DFT results

formula; space group; case; theory; remark; result
orthorhombic Al2ZnCu3; Immm; -; DFT-LDA; doubtful: it includes the strain energy of another functional's geometry; formation enthalpy -0.17 eV per atom
tetragonal Pd3Pt2; I4/mmm; (110) plane strained biaxially by +1%; HSE06 hybrid DFT; -; softest optical mode frequency at q = 0 (negative if unstable) 58.70 1/cm
Ta2W3Ru2; R-3m; -; PET-MAD-S 1.6 (machine-learned potential); -; formation enthalpy -0.10 eV per atom
tetragonal GaAuNi2; P4/mmm; (001) plane strained biaxially by -2.4%; HSE12s; -; softest optical mode frequency at q = 0 (negative if unstable) 85.63 1/cm